| compound | space group | theory | result | experiment |
|---|---|---|---|---|
| rock salt lead selenide | - | r²SCAN+rVV10 | directionally averaged linear thermal expansion coefficient αL at 100 K 18.4 10⁻⁶/K; directionally averaged linear thermal expansion coefficient αL at 200 K 20.0 10⁻⁶/K; directionally averaged linear thermal expansion coefficient αL at 300 K 20.0 10⁻⁶/K; directionally averaged linear thermal expansion coefficient αL at 400 K 20.0 10⁻⁶/K; directionally averaged linear thermal expansion coefficient αL at 500 K 20.0 10⁻⁶/K; directionally averaged linear thermal expansion coefficient αL at 700 K 21.0 10⁻⁶/K | linear thermal expansion coefficient = 19.5 10⁻⁶/K (rock-salt, 300 K) |
| sphalerite-type cadmium telluride | - | r²SCAN+rVV10 | directionally averaged linear thermal expansion coefficient αL at 1000 K 4.7 10⁻⁶/K; directionally averaged linear thermal expansion coefficient αL at 1300 K 4.7 10⁻⁶/K | - |
| CrB-type tungsten monoboride | - | r2SCAN meta-GGA | directionally averaged linear thermal expansion coefficient αL at 1000 K 7.1 10⁻⁶/K; directionally averaged linear thermal expansion coefficient αL at 1300 K 7.2 10⁻⁶/K | - |
| L21 Co2FeGa | - | r2SCAN meta-GGA | directionally averaged linear thermal expansion coefficient αL at 100 K 5.5 10⁻⁶/K; directionally averaged linear thermal expansion coefficient αL at 200 K 9.3 10⁻⁶/K; directionally averaged linear thermal expansion coefficient αL at 300 K 10.6 10⁻⁶/K; directionally averaged linear thermal expansion coefficient αL at 400 K 11.1 10⁻⁶/K; directionally averaged linear thermal expansion coefficient αL at 500 K 11.4 10⁻⁶/K; directionally averaged linear thermal expansion coefficient αL at 700 K 11.9 10⁻⁶/K | - |
| cubic B6Co21W2 | Fm-3m, No. 225 | r2SCAN meta-GGA | directionally averaged linear thermal expansion coefficient αL at 1000 K 9.1 10⁻⁶/K; directionally averaged linear thermal expansion coefficient αL at 1300 K 9.1 10⁻⁶/K | - |
| cubic Ca6HfO8 | Fm-3m, No. 225 | r2SCAN meta-GGA | directionally averaged linear thermal expansion coefficient αL at 1000 K 12.9 10⁻⁶/K; directionally averaged linear thermal expansion coefficient αL at 1300 K 12.9 10⁻⁶/K | - |
| orthorhombic Cr6Ge6Sc | Amm2, No. 38 | r2SCAN meta-GGA | directionally averaged linear thermal expansion coefficient αL at 100 K 11.7 10⁻⁶/K; directionally averaged linear thermal expansion coefficient αL at 200 K 16.8 10⁻⁶/K; directionally averaged linear thermal expansion coefficient αL at 300 K 18.2 10⁻⁶/K; directionally averaged linear thermal expansion coefficient αL at 400 K 18.7 10⁻⁶/K; directionally averaged linear thermal expansion coefficient αL at 500 K 19.0 10⁻⁶/K; directionally averaged linear thermal expansion coefficient αL at 700 K 19.2 10⁻⁶/K | - |
| Sr11In7 | Fm-3m | r2SCAN meta-GGA | directionally averaged linear thermal expansion coefficient αL at 1000 K 17.5 10⁻⁶/K | - |
| orthorhombic Ge2LaRh | Cmcm, No. 63 | r2SCAN meta-GGA | directionally averaged linear thermal expansion coefficient αL at 1000 K 10.6 10⁻⁶/K; directionally averaged linear thermal expansion coefficient αL at 1300 K 10.6 10⁻⁶/K | - |
| Ta2VO6 | P42/mnm | r²SCAN+U | directionally averaged linear thermal expansion coefficient αL at 200 K 3.1 10⁻⁶/K; directionally averaged linear thermal expansion coefficient αL at 300 K 4.1 10⁻⁶/K; directionally averaged linear thermal expansion coefficient αL at 400 K 4.7 10⁻⁶/K; directionally averaged linear thermal expansion coefficient αL at 500 K 5.0 10⁻⁶/K; directionally averaged linear thermal expansion coefficient αL at 700 K 5.4 10⁻⁶/K; directionally averaged linear thermal expansion coefficient αL at 1000 K 5.6 10⁻⁶/K | - |
| orthorhombic Al2Fe3Si4 | Cmcm, No. 63 | r2SCAN meta-GGA | directionally averaged linear thermal expansion coefficient αL at 1000 K 10.1 10⁻⁶/K; directionally averaged linear thermal expansion coefficient αL at 1300 K 10.3 10⁻⁶/K | - |
| tetragonal germanium disulfide (GeS2) | I-42d, No. 122 | r2SCAN meta-GGA | directionally averaged linear thermal expansion coefficient αL at 100 K 7.7 10⁻⁶/K; directionally averaged linear thermal expansion coefficient αL at 200 K 10.4 10⁻⁶/K; directionally averaged linear thermal expansion coefficient αL at 300 K 11.5 10⁻⁶/K; directionally averaged linear thermal expansion coefficient αL at 400 K 11.9 10⁻⁶/K; directionally averaged linear thermal expansion coefficient αL at 500 K 12.2 10⁻⁶/K; directionally averaged linear thermal expansion coefficient αL at 700 K 12.4 10⁻⁶/K | GeS2 (amorphous): linear thermal expansion coefficient = 14 10⁻⁶/K (293 K) |
| Mg8Pt4B | Fd-3m | r2SCAN meta-GGA | directionally averaged linear thermal expansion coefficient αL at 100 K 6.3 10⁻⁶/K; directionally averaged linear thermal expansion coefficient αL at 200 K 9.8 10⁻⁶/K; directionally averaged linear thermal expansion coefficient αL at 300 K 11.0 10⁻⁶/K; directionally averaged linear thermal expansion coefficient αL at 400 K 11.5 10⁻⁶/K; directionally averaged linear thermal expansion coefficient αL at 500 K 11.8 10⁻⁶/K; directionally averaged linear thermal expansion coefficient αL at 700 K 12.0 10⁻⁶/K | - |
| cubic PtSSb | P213, No. 198 | r2SCAN meta-GGA | directionally averaged linear thermal expansion coefficient αL at 100 K 5.6 10⁻⁶/K; directionally averaged linear thermal expansion coefficient αL at 200 K 8.1 10⁻⁶/K; directionally averaged linear thermal expansion coefficient αL at 300 K 8.8 10⁻⁶/K; directionally averaged linear thermal expansion coefficient αL at 400 K 9.1 10⁻⁶/K; directionally averaged linear thermal expansion coefficient αL at 500 K 9.2 10⁻⁶/K; directionally averaged linear thermal expansion coefficient αL at 700 K 9.4 10⁻⁶/K | - |
| alpha-ZnP2O6 | C2/c | r2SCAN meta-GGA | directionally averaged linear thermal expansion coefficient αL at 1000 K 9.2 10⁻⁶/K | - |